Pt4Ga3Ge4 (space group P63mc); LDA; crystal density: 11.34 g/cm^3; signed distance to the hull of all other phases (positive above): 28 meV per atom; DOS(EF): 0.31 per eV per atom
Ru4PrB4 (space group No. 86); LDA; crystal density: 8.94 g/cm^3; signed distance to the hull of all other phases (positive above): 4 meV per atom; DOS(EF): 0.75 per eV per atom
In8Pd6Li (space group No. 148); r2SCAN; crystal density: 8.85 g/cm^3; signed distance to the hull of all other phases (positive above): 3 meV per atom; crystal binding energy relative to isolated atoms: 3.59 eV/atom; DOS(EF): 0.29 per eV per atom
melt-quenched amorphous Ta2O5-La2O3-HfO2 (29.1 mol% Ta2O5 and 28.3 mol% La2O3, balance HfO2); r²SCAN+rVV10 (remark: a learned potential made the glass); volumetric mass density: 7.74 g/cm^3
Zn2Ag2SiO5 (space group No. 72); r2SCAN; crystal density: 5.75 g/cm^3; signed distance to the hull of all other phases (positive above): 18 meV per atom; crystal binding energy relative to isolated atoms: 4.37 eV/atom
Ga2Al4Sb3As3 (space group P-4m2); r²SCAN+rVV10; crystal density: 4.53 g/cm^3; crystal binding energy relative to isolated atoms: 3.60 eV/atom
Na2Cd3Cl8 (space group R-3m); r2SCAN; crystal density: 3.28 g/cm^3; signed distance to the hull of all other phases (positive above): 2 meV per atom; crystal binding energy relative to isolated atoms: 2.81 eV/atom
melt-quenched amorphous Se55As27Ge18; r²SCAN+rVV10 (remark: a learned potential made the glass); volumetric mass density: 4.32 g/cm^3